Computed values

## Cu1 Ge2 Sr1 Zn1 [I$\bar{4}$m2]
optB88-vdW results
conventional cell volume (Z = 2): 196.6 Å³

## Sc4AsTe3 [Cmmm]
r²SCAN results
cell volume (Z = 2): 390.5 Å³

## Ni4 Sb1 Sc1 [F$\bar{4}$3m]
r²SCAN results
unit cell volume: 321.1 Å³
number of formula units Z: 4

## Br2 Cl4 K2 Zr1 [I4/m]
MACE-MPA-0 (machine-learned potential) results
unit cell volume: 596.3 Å³
number of atoms in the cell: 18

## Bi4 S2 Se1 [R$\bar{3}$m]
r²SCAN+rVV10 results
conventional cell volume (hexagonal axes, Z = 3): 611.7 Å³
volume per atom: 29.13 Å³

## Ag2 Ir1 Zn8 [Immm]
SevenNet-0 (machine-learned potential) results
remark: doubtful: it relaxed to a cell whose proportions differ from the given one's by over 8%
volume of the conventional unit cell: 341.2 Å³
number of atoms in the cell: 22

## Br1 K1 [Pm$\bar{3}$m]
GGA-PBE results
cell volume V (2 atoms): 65.96 Å³

## 1T-PdSe$_2$ [P$\bar{3}$m1]
LDA results
unit cell volume (Z = 1): 56.04 Å³
volume per atom: 18.68 Å³

## NiAs-type MnSe
r²SCAN results
unit cell volume: 79.04 Å³
number of atoms in the cell: 4
volume per atom: 19.76 Å³

## TiVW [P4/nmm]
GGA-PBEsol results
volume of the conventional unit cell: 89.58 Å³
number of atoms in the cell: 6
volume per atom: 14.93 Å³

## Ag1 Cu1 Ti2 [P4mm]
EAM (force field) results
remark: doubtful: it relaxed to a cell whose proportions differ from the given one's by over 8%
cell volume (Z = 1): 65.73 Å³
volume per atom: 16.43 Å³

## Cd3HgSTe3 [Pm]
PET-OMat-S (machine-learned potential) results
unit cell volume: 270.0 Å³
number of formula units Z: 1
volume per atom: 33.75 Å³

## Al4 Ni1 Pt2 [R$\bar{3}$m]
r²SCAN+rVV10 results
cell volume V (hexagonal axes): 308.1 Å³
number of formula units Z: 3

## Au6 Mg1 Zn2 [P$\bar{3}$m1]
r²SCAN results
unit cell volume (9 atoms): 150.2 Å³
volume per atom: 16.69 Å³

## D022 VAl$_3$
GGA-PBE results
cell volume V: 117.8 Å³
number of atoms in the cell: 8

## Co1 Pt2 Zn1 [P4mm]
mBEEF results
unit cell volume: 54.39 Å³
number of formula units Z: 1

## Co1 H6 Mo1 O6 [P1]
r²SCAN+U+rVV10 results
conventional cell volume (14 atoms): 101.5 Å³

## Ba2 Bi1 K1 O1 [P4/mmm]
MACE-MPA-0 (machine-learned potential) results
cell volume V (5 atoms): 162.3 Å³

## NbMo4Pt2Ru [P-4m2]
MACE-MPA-0 (machine-learned potential) results
unit cell volume: 128.2 Å³
number of atoms in the cell: 8
volume per atom: 16.03 Å³

## In6 La1 Mg6 [Immm]
r²SCAN results
unit cell volume (26 atoms): 625.0 Å³
volume per atom: 24.04 Å³

## MgCrVO4 [Imma]
HSE results
unit cell volume: 292.9 Å³
number of formula units Z: 4

## N2 Nb1 Ru1 [I4$_1$/amd]
MACE-MPA-0 (machine-learned potential) results
unit cell volume (16 atoms): 162.9 Å³

## Co2 Ir1 Si6 [P$\bar{3}$m1]
r²SCAN results
volume of the conventional unit cell: 120.5 Å³
number of formula units Z: 1
volume per atom: 13.39 Å³

## Eu1 Te1 [Fm$\bar{3}$m]
PET-OMat-S (machine-learned potential) results
unit cell volume (Z = 4): 281.6 Å³